DFT results

Within G₀W₀@HSE06, Al₂CS (space group R-3m, no. 166) is found to have a minimum direct energy gap Eg from HSE06-based G₀W₀ of 4.78 eV and an excess of the smallest direct quasiparticle bandgap over the fundamental one in one-shot GW from HSE06 of 0.67 eV.